Calculated properties

SrAs₂O₆ (#193), temperature: 600 K
functional: r2SCAN meta-GGA
median speed (heat carriers along the worst direction): 2.4 km/s
median lifetime (heat carriers along the worst direction): 8.6 ps

CaLa₂Te₃ (#164)
functional: HSE06 hybrid DFT
volume: 33.3 Å³ per atom

Li₂VF₆ (#136)
functional: r2SCAN+U
remark: not an altermagnet
spin polarisation of a current along its best direction: 0.00 %
largest altermagnetic splitting: 0.00 eV
mean altermagnetic splitting: 0.000 eV

MgZr2, (10-11) film, about 14 Å thick, with Cd for the outermost Mg
functional: HSE06 hybrid DFT
theoretical band gap: 0.00 eV

Sr₂Eu₂Sb₂O (#139)
functional: r2SCAN+rVV10
site moments (Eu): 6.64 μB
site moments (Sb): -0.06 μB
site moments (O): -0.08 μB

RaSr₂S₃ (#164)
functional: HSE06 hybrid DFT
theoretical least direct gap: 3.59 eV
theoretical band gap with spin-orbit coupling: 3.21 eV
theoretical least direct gap with spin-orbit coupling: 3.49 eV

ordered Sc₀.₂Al₀.₈N (#87)
functional: DFT (PBEsol)
hole mass (harmonic mean over directions): 0.510 m_e
shear modulus (Hill average): 192.4 GPa
Young's modulus (Hill average): 457.8 GPa
elastic constant C11: 481.6 GPa
elastic constant C12: 123.4 GPa

Hf₀.₇₆Si₀.₂₄Ox glass
functional: r2SCAN+rVV10
remark: a learned potential made the glass
density: 7.666 g/cm³
Young's modulus: 126.117 GPa
mean coordination of the cations: 5.794
mean bond length: 2.024 Å
formation energy: -3.517 eV/atom

Zr6N5 (C2/m)
functional: r2SCAN meta-GGA
states at the Fermi level: 0.38 per eV per atom

Cs2VS3 (Cmcm)
functional: r2SCAN+rVV10
mean Bader charge (Cs): 0.80 e
mean Bader charge (V): 1.59 e
mean Bader charge (S): -1.07 e

CrCoAs (#189)
functional: r2SCAN meta-GGA
nearest neighbours (Co–As): 2.35 Å
nearest neighbours (Cr–As): 2.53 Å

VN on Ge(110)
functional: r2SCAN with HSE06 band edges
remark: this method failed its lab check
electron barrier: 0.76 eV
hole barrier: -0.11 eV

C7H13EuN2O12 (P-1)
functional: r2SCAN+rVV10 shifted to the HSE06 gap
refractive index at long wavelengths: 1.66
electronic permittivity: 2.75
refractive index at 589 nm: 1.69
birefringence at long wavelengths: 0.203
birefringence at 589 nm: 0.225
Abbe number: 21

TlPuVCl6 (P-31c)
functional: HSE06 hybrid DFT
theoretical least direct gap: 2.75 eV

GaO (#92)
functional: r2SCAN meta-GGA
highest phonon frequency: 815 cm-1
mean phonon frequency: 340 cm-1
Debye temperature of the mean phonon frequency: 652 K
widest phonon gap: 115 cm-1
zero point energy: 63.2 meV/atom
isochoric specific heat at 298 K: 0.453 J/(g K)

brownmillerite Sr₂MnGaO₅
functional: r2SCAN+U
highest phonon frequency: 752 cm-1
mean phonon frequency: 313 cm-1
Debye temperature of the mean phonon frequency: 600 K
widest phonon gap: 0 cm-1
zero point energy: 58.2 meV/atom
isochoric specific heat at 298 K: 0.477 J/(g K)